Computed values

With r2SCAN, we obtain for BiGaPd2Zr2 in I-42d, #122 a r.m.s. amplitude of thermal vibration of Bi along the c-axis at T = 298 K of 0.073 Å and a u_rms,⊥c(Bi, 298 K) of 0.070 Å. With r2SCAN+rVV10, we obtain for AlGaSb2 in R3m, #160 a r.m.s. amplitude of thermal vibration of Ga along the c-axis at T = 298 K of 0.107 Å, a u_rms,⊥c(Ga, 298 K) of 0.107 Å, a r.m.s. amplitude of thermal vibration of Al along the c-axis at T = 298 K of 0.104 Å, a u_rms,⊥c(Al, 298 K) of 0.106 Å, a r.m.s. amplitude of thermal vibration of Sb along the c-axis at T = 298 K of 0.098 Å and a u_rms,⊥c(Sb, 298 K) of 0.099 Å. Calculations on VNiMg30O32 in P4/mmm, #123 with r2SCAN+U yield a r.m.s. amplitude of thermal vibration of Mg along the c-axis at T = 298 K of 0.063 Å, a u_rms,⊥c(Mg, 298 K) of 0.063 Å, a r.m.s. amplitude of thermal vibration of Ni along the c-axis at T = 298 K of 0.059 Å, a u_rms,⊥c(Ni, 298 K) of 0.058 Å, a r.m.s. amplitude of thermal vibration of V along the c-axis at T = 298 K of 0.053 Å and a u_rms,⊥c(V, 298 K) of 0.053 Å. With r2SCAN+rVV10, we obtain for SnHg2SiAs4 in I-4, #82 a r.m.s. amplitude of thermal vibration of As along the c-axis at T = 298 K of 0.125 Å and a u_rms,⊥c(As, 298 K) of 0.113 Å. With r2SCAN, we obtain for Al4MnZnSe8 in C2, #5 a r.m.s. amplitude of vibration of aluminum parallel to the a axis at 298 K of 0.105 Å, a r.m.s. amplitude of vibration of aluminum parallel to the b axis at 298 K of 0.100 Å, a r.m.s. amplitude of thermal vibration of Al along the c-axis at T = 298 K of 0.103 Å, a r.m.s. amplitude of vibration of selenium parallel to the a axis at 298 K of 0.105 Å, a r.m.s. amplitude of vibration of selenium parallel to the b axis at 298 K of 0.105 Å and a r.m.s. amplitude of thermal vibration of Se along the c-axis at T = 298 K of 0.103 Å. Calculations on GaNaK2P2 in Ibam, #72 with r2SCAN+rVV10 yield a r.m.s. amplitude of vibration of gallium parallel to the a axis at 298 K of 0.102 Å, a r.m.s. amplitude of vibration of gallium parallel to the b axis at 298 K of 0.105 Å, a r.m.s. amplitude of thermal vibration of Ga along the c-axis at T = 298 K of 0.093 Å, a r.m.s. amplitude of vibration of phosphorus parallel to the a axis at 298 K of 0.107 Å, a r.m.s. amplitude of vibration of phosphorus parallel to the b axis at 298 K of 0.114 Å and a r.m.s. amplitude of thermal vibration of P along the c-axis at T = 298 K of 0.098 Å. Calculations on MgZnSeS in P3m1 with r2SCAN yield a r.m.s. amplitude of thermal vibration of S along the c-axis at T = 298 K of 0.099 Å and a u_rms,⊥c(S, 298 K) of 0.098 Å. With r2SCAN+rVV10, we obtain for CsAlN4H8 in P4/n, #85 a r.m.s. amplitude of thermal vibration of Cs along the c-axis at T = 298 K of 0.177 Å, a u_rms,⊥c(Cs, 298 K) of 0.148 Å, a r.m.s. amplitude of thermal vibration of Al along the c-axis at T = 298 K of 0.126 Å, a u_rms,⊥c(Al, 298 K) of 0.121 Å, a r.m.s. amplitude of thermal vibration of N along the c-axis at T = 298 K of 0.153 Å and a u_rms,⊥c(N, 298 K) of 0.172 Å. Calculations on Au2SrGe2 in I4/mmm, #139 with r2SCAN yield a r.m.s. amplitude of thermal vibration of Sr along the c-axis at T = 298 K of 0.109 Å, a u_rms,⊥c(Sr, 298 K) of 0.100 Å, a r.m.s. amplitude of thermal vibration of Au along the c-axis at T = 298 K of 0.132 Å, a u_rms,⊥c(Au, 298 K) of 0.146 Å, a r.m.s. amplitude of thermal vibration of Ge along the c-axis at T = 298 K of 0.121 Å and a u_rms,⊥c(Ge, 298 K) of 0.122 Å. With r2SCAN+rVV10, we obtain for ScLuRb2S4 in P-3m1, #164 a r.m.s. amplitude of thermal vibration of S along the c-axis at T = 298 K of 0.088 Å and a u_rms,⊥c(S, 298 K) of 0.086 Å. With r2SCAN, we obtain for WCuBa2O6 in I4/mmm, #139 a r.m.s. amplitude of thermal vibration of Ba along the c-axis at T = 298 K of 0.089 Å, a u_rms,⊥c(Ba, 298 K) of 0.076 Å, a r.m.s. amplitude of thermal vibration of Cu along the c-axis at T = 298 K of 0.097 Å, a u_rms,⊥c(Cu, 298 K) of 0.061 Å, a r.m.s. amplitude of thermal vibration of W along the c-axis at T = 298 K of 0.062 Å and a u_rms,⊥c(W, 298 K) of 0.057 Å. Calculations on Er2Na2B2TeO10 in P21/c, #14 with r2SCAN yield a r.m.s. amplitude of vibration of sodium parallel to the a axis at 298 K of 0.122 Å, a r.m.s. amplitude of vibration of sodium parallel to the b axis at 298 K of 0.119 Å, a r.m.s. amplitude of thermal vibration of Na along the c-axis at T = 298 K of 0.142 Å, a r.m.s. amplitude of vibration of erbium parallel to the a axis at 298 K of 0.066 Å, a r.m.s. amplitude of vibration of erbium parallel to the b axis at 298 K of 0.063 Å and a r.m.s. amplitude of thermal vibration of Er along the c-axis at T = 298 K of 0.062 Å. Calculations on SrSc3B4O12 in R32, #155 with r2SCAN yield a r.m.s. amplitude of thermal vibration of Sr along the c-axis at T = 298 K of 0.097 Å, a u_rms,⊥c(Sr, 298 K) of 0.098 Å, a r.m.s. amplitude of thermal vibration of Sc along the c-axis at T = 298 K of 0.083 Å, a u_rms,⊥c(Sc, 298 K) of 0.073 Å, a r.m.s. amplitude of thermal vibration of B along the c-axis at T = 298 K of 0.087 Å and a u_rms,⊥c(B, 298 K) of 0.074 Å. Calculations on MgCu2GeSe4 in I-42m, #121 with r2SCAN yield a r.m.s. amplitude of thermal vibration of Cu along the c-axis at T = 298 K of 0.140 Å, a u_rms,⊥c(Cu, 298 K) of 0.134 Å, a r.m.s. amplitude of thermal vibration of Mg along the c-axis at T = 298 K of 0.134 Å, a u_rms,⊥c(Mg, 298 K) of 0.118 Å, a r.m.s. amplitude of thermal vibration of Ge along the c-axis at T = 298 K of 0.094 Å and a u_rms,⊥c(Ge, 298 K) of 0.097 Å. Calculations on Mo2Sm2O7 in I41/a, #88 with r2SCAN+U yield a r.m.s. amplitude of thermal vibration of Sm along the c-axis at T = 298 K of 0.082 Å, a u_rms,⊥c(Sm, 298 K) of 0.082 Å, a r.m.s. amplitude of thermal vibration of Mo along the c-axis at T = 298 K of 0.054 Å, a u_rms,⊥c(Mo, 298 K) of 0.055 Å, a r.m.s. amplitude of thermal vibration of O along the c-axis at T = 298 K of 0.076 Å and a u_rms,⊥c(O, 298 K) of 0.077 Å. Calculations on Na2PtO2 in Immm with r2SCAN yield a r.m.s. amplitude of vibration of sodium parallel to the a axis at 298 K of 0.112 Å, a r.m.s. amplitude of vibration of sodium parallel to the b axis at 298 K of 0.101 Å, a r.m.s. amplitude of thermal vibration of Na along the c-axis at T = 298 K of 0.114 Å, a r.m.s. amplitude of vibration of platinum parallel to the a axis at 298 K of 0.063 Å, a r.m.s. amplitude of vibration of platinum parallel to the b axis at 298 K of 0.082 Å and a r.m.s. amplitude of thermal vibration of Pt along the c-axis at T = 298 K of 0.081 Å. Calculations on In3O2F5 in Pnma, #62 with r2SCAN yield a r.m.s. amplitude of vibration of indium parallel to the a axis at 298 K of 0.063 Å, a r.m.s. amplitude of vibration of indium parallel to the b axis at 298 K of 0.074 Å, a r.m.s. amplitude of thermal vibration of In along the c-axis at T = 298 K of 0.066 Å, a r.m.s. amplitude of vibration of oxygen parallel to the a axis at 298 K of 0.069 Å, a r.m.s. amplitude of vibration of oxygen parallel to the b axis at 298 K of 0.078 Å and a r.m.s. amplitude of thermal vibration of O along the c-axis at T = 298 K of 0.076 Å. With r2SCAN, we obtain for WNa2Te4O12 in C2/c, #15 a r.m.s. amplitude of vibration of sodium parallel to the a axis at 298 K of 0.117 Å, a r.m.s. amplitude of vibration of sodium parallel to the b axis at 298 K of 0.122 Å, a r.m.s. amplitude of thermal vibration of Na along the c-axis at T = 298 K of 0.154 Å, a r.m.s. amplitude of vibration of tungsten parallel to the a axis at 298 K of 0.091 Å, a r.m.s. amplitude of vibration of tungsten parallel to the b axis at 298 K of 0.080 Å and a r.m.s. amplitude of thermal vibration of W along the c-axis at T = 298 K of 0.096 Å. Calculations on Zr3ScSb2 in I4mm, #107 with r2SCAN yield a r.m.s. amplitude of thermal vibration of Sc along the c-axis at T = 298 K of 0.078 Å, a u_rms,⊥c(Sc, 298 K) of 0.093 Å, a r.m.s. amplitude of thermal vibration of Zr along the c-axis at T = 298 K of 0.071 Å, a u_rms,⊥c(Zr, 298 K) of 0.099 Å, a r.m.s. amplitude of thermal vibration of Sb along the c-axis at T = 298 K of 0.069 Å and a u_rms,⊥c(Sb, 298 K) of 0.082 Å. With r2SCAN, we obtain for Cr8FeZn3S16 in R3m, #160 a r.m.s. amplitude of thermal vibration of Zn along the c-axis at T = 298 K of 0.088 Å, a u_rms,⊥c(Zn, 298 K) of 0.088 Å, a r.m.s. amplitude of thermal vibration of Fe along the c-axis at T = 298 K of 0.085 Å, a u_rms,⊥c(Fe, 298 K) of 0.083 Å, a r.m.s. amplitude of thermal vibration of Cr along the c-axis at T = 298 K of 0.073 Å and a u_rms,⊥c(Cr, 298 K) of 0.074 Å. With r2SCAN, we obtain for Ga3Co2Ca in Cmcm, #63 a r.m.s. amplitude of vibration of calcium parallel to the a axis at 298 K of 0.107 Å, a r.m.s. amplitude of vibration of calcium parallel to the b axis at 298 K of 0.123 Å, a r.m.s. amplitude of thermal vibration of Ca along the c-axis at T = 298 K of 0.098 Å, a r.m.s. amplitude of vibration of cobalt parallel to the a axis at 298 K of 0.084 Å, a r.m.s. amplitude of vibration of cobalt parallel to the b axis at 298 K of 0.073 Å and a r.m.s. amplitude of thermal vibration of Co along the c-axis at T = 298 K of 0.073 Å. With r2SCAN, we obtain for SnCrCuS4 in Imma, #74 a r.m.s. amplitude of vibration of copper parallel to the a axis at 298 K of 0.107 Å, a r.m.s. amplitude of vibration of copper parallel to the b axis at 298 K of 0.104 Å, a r.m.s. amplitude of thermal vibration of Cu along the c-axis at T = 298 K of 0.104 Å, a r.m.s. amplitude of vibration of chromium parallel to the a axis at 298 K of 0.073 Å, a r.m.s. amplitude of vibration of chromium parallel to the b axis at 298 K of 0.076 Å and a r.m.s. amplitude of thermal vibration of Cr along the c-axis at T = 298 K of 0.074 Å. With r2SCAN, we obtain for alpha-Zr5Si4 a r.m.s. amplitude of thermal vibration of Zr along the c-axis at T = 298 K of 0.063 Å, a u_rms,⊥c(Zr, 298 K) of 0.062 Å, a r.m.s. amplitude of thermal vibration of Si along the c-axis at T = 298 K of 0.070 Å and a u_rms,⊥c(Si, 298 K) of 0.069 Å. With r2SCAN, we obtain for SrLu2O4 in Cmcm a r.m.s. amplitude of vibration of strontium parallel to the a axis at 298 K of 0.068 Å, a r.m.s. amplitude of vibration of strontium parallel to the b axis at 298 K of 0.078 Å, a r.m.s. amplitude of thermal vibration of Sr along the c-axis at T = 298 K of 0.088 Å, a r.m.s. amplitude of vibration of lutetium parallel to the a axis at 298 K of 0.064 Å, a r.m.s. amplitude of vibration of lutetium parallel to the b axis at 298 K of 0.065 Å and a r.m.s. amplitude of thermal vibration of Lu along the c-axis at T = 298 K of 0.065 Å. Calculations on Zn2MnTa2O8 in C2/c with r2SCAN+U yield a r.m.s. amplitude of vibration of tantalum parallel to the a axis at 298 K of 0.068 Å, a r.m.s. amplitude of vibration of tantalum parallel to the b axis at 298 K of 0.066 Å, a r.m.s. amplitude of thermal vibration of Ta along the c-axis at T = 298 K of 0.061 Å, a r.m.s. amplitude of vibration of oxygen parallel to the a axis at 298 K of 0.087 Å, a r.m.s. amplitude of vibration of oxygen parallel to the b axis at 298 K of 0.081 Å and a r.m.s. amplitude of thermal vibration of O along the c-axis at T = 298 K of 0.080 Å. Calculations on HfS in I41md, #109 with r2SCAN yield a r.m.s. amplitude of thermal vibration of Hf along the c-axis at T = 298 K of 0.054 Å, a u_rms,⊥c(Hf, 298 K) of 0.054 Å, a r.m.s. amplitude of thermal vibration of S along the c-axis at T = 298 K of 0.061 Å and a u_rms,⊥c(S, 298 K) of 0.061 Å. With r2SCAN+U, we obtain for IrMnZnO6 in P-31c, #163 a r.m.s. amplitude of thermal vibration of O along the c-axis at T = 298 K of 0.077 Å and a u_rms,⊥c(O, 298 K) of 0.071 Å. Calculations on Ag6BiF12 in P-1 with r2SCAN yield a r.m.s. amplitude of vibration of silver parallel to the a axis at 298 K of 0.137 Å, a r.m.s. amplitude of vibration of silver parallel to the b axis at 298 K of 0.139 Å, a r.m.s. amplitude of thermal vibration of Ag along the c-axis at T = 298 K of 0.158 Å, a r.m.s. amplitude of vibration of bismuth parallel to the a axis at 298 K of 0.112 Å, a r.m.s. amplitude of vibration of bismuth parallel to the b axis at 298 K of 0.114 Å and a r.m.s. amplitude of thermal vibration of Bi along the c-axis at T = 298 K of 0.127 Å. Calculations on Cu2YSi2 in I4/mmm, #139 with r2SCAN yield a r.m.s. amplitude of thermal vibration of Y along the c-axis at T = 298 K of 0.077 Å, a u_rms,⊥c(Y, 298 K) of 0.066 Å, a r.m.s. amplitude of thermal vibration of Cu along the c-axis at T = 298 K of 0.078 Å, a u_rms,⊥c(Cu, 298 K) of 0.083 Å, a r.m.s. amplitude of thermal vibration of Si along the c-axis at T = 298 K of 0.070 Å and a u_rms,⊥c(Si, 298 K) of 0.073 Å. With r2SCAN, we obtain for PdZn2O4 in Imma, #74 a r.m.s. amplitude of vibration of zinc parallel to the a axis at 298 K of 0.085 Å, a r.m.s. amplitude of vibration of zinc parallel to the b axis at 298 K of 0.075 Å, a r.m.s. amplitude of thermal vibration of Zn along the c-axis at T = 298 K of 0.082 Å, a r.m.s. amplitude of vibration of palladium parallel to the a axis at 298 K of 0.060 Å, a r.m.s. amplitude of vibration of palladium parallel to the b axis at 298 K of 0.052 Å and a r.m.s. amplitude of thermal vibration of Pd along the c-axis at T = 298 K of 0.057 Å. With r2SCAN, we obtain for Ga2BaO3S in Imm2, #44 a r.m.s. amplitude of vibration of barium parallel to the a axis at 298 K of 0.097 Å, a r.m.s. amplitude of vibration of barium parallel to the b axis at 298 K of 0.109 Å, a r.m.s. amplitude of thermal vibration of Ba along the c-axis at T = 298 K of 0.095 Å, a r.m.s. amplitude of vibration of gallium parallel to the a axis at 298 K of 0.085 Å, a r.m.s. amplitude of vibration of gallium parallel to the b axis at 298 K of 0.089 Å and a r.m.s. amplitude of thermal vibration of Ga along the c-axis at T = 298 K of 0.079 Å. Calculations on LaRu3B2 in P6/mmm with r2SCAN yield a r.m.s. amplitude of thermal vibration of La along the c-axis at T = 298 K of 0.068 Å, a u_rms,⊥c(La, 298 K) of 0.126 Å, a r.m.s. amplitude of thermal vibration of Ru along the c-axis at T = 298 K of 0.068 Å, a u_rms,⊥c(Ru, 298 K) of 0.063 Å, a r.m.s. amplitude of thermal vibration of B along the c-axis at T = 298 K of 0.068 Å and a u_rms,⊥c(B, 298 K) of 0.079 Å.